First-principles data

crystal  space group  theory  remark  result
γ-tritin tetranitride  -  PBEsol  -  unit-cell volume (Z = 8) 740.0 Å³
BF2  P21/c  PET-OMAD-S+D3(BJ) (machine-learned potential)  -  unit-cell volume (Z = 4) 168.4 Å³
ordered Mg0.5Hg0.5Se  P-4m2  PET-MAD-S 1.6 (machine-learned potential)  -  unit-cell volume 112.0 Å³; number of atoms in the cell 4
BaSrZrTaO6  I-4m2  PBEsol  -  unit-cell volume 275.7 Å³; number of formula units Z 2
2H-cadmium diiodide  -  PBE+D3  -  unit-cell volume 108.3 Å³; number of atoms in the cell 3
Y3Pd2Zn4  C2/m  PBEsol  -  unit-cell volume (Z = 2) 343.7 Å³
TiCuGaAl  Pmmm  r2SCAN  -  unit-cell volume (4 atoms) 57.31 Å³; volume per atom 14.33 Å³
Ni2SnTe  P-6m2  r2SCAN  -  unit-cell volume 69.60 Å³; number of atoms in the cell 4; volume per atom 17.40 Å³
Cd2SCl2  P-3m1  LDA  -  unit-cell volume (Z = 1) 107.2 Å³
In2Ga3AlAs6  P1  PBEsol  doubtful: it relaxed to a cell whose proportions differ from the given one's by over 8%  unit-cell volume (12 atoms) 293.1 Å³
PbCd2SnS4  Pmmm  r2SCAN  -  unit-cell volume 183.0 Å³; number of atoms in the cell 8
TaV5CN5  P3m1  PBEsol  -  unit-cell volume (Z = 1) 106.4 Å³; volume per atom 8.869 Å³
Mn3Ni5  Im-3m  PET-OMat-S (machine-learned potential)  -  unit-cell volume (Z = 2) 189.3 Å³
indium(II) telluride  P63/mmc  r2SCAN+rVV10  -  unit-cell volume (8 atoms) 287.4 Å³; volume per atom 35.92 Å³
SrLaPt2Zn2  P-3m1  HSE06  -  unit-cell volume (Z = 1) 140.9 Å³
RuPt2RhNi2  C2  PBEsol  -  unit-cell volume (Z = 2) 156.9 Å³